Simulation summary

crystal	symmetry	method	remark	result
BiVMoO7	P-1	r2SCAN+rVV10	-	magnetic moment 0.00 μB per formula unit
MnPt7	Cmmm	WC	another spin order may be lower	net magnetic moment per f.u. 4.21 μ_B
Hf2Se5	P21/m	r2SCAN	-	M_tot 0.00 μB per formula unit
Rb2HgGePo4	I-42m	r2SCAN+rVV10	-	magnetic moment per formula unit 0.00 μB
Cu12RhO4(PO4)3	P1	r2SCAN	the magnetic order is undecided	net magnetic moment per f.u. 1.44 μ_B
Lu2RuC2	Pnma	r2SCAN	-	total spin moment 0.00 μB per formula unit
Ni5Pt6P	Immm	r2SCAN	-	net magnetic moment 5.77 μB per formula unit
La4Cu3Ag	Pmm2	r2SCAN	-	total spin moment per formula unit 0.6 μB